{"formula": "BaPb2(BO3)2", "sg": "P-3", "xc": "r²SCAN+rVV10", "exfoliation energy per unit area [meV/Å²]": 13.4, "exfoliation energy per atom [meV atom⁻¹]": 28, "exfoliation energy from a more stable stacking [meV/Å²]": 14.5, "monolayer E_vac − E_VBM [eV]": 5.26}